Compound	Method	Remark	ρKG(300 K) [μΩ·cm]
Ni54Zr19Si27 glass	DFT (r2SCAN)	a learned potential made the glass	209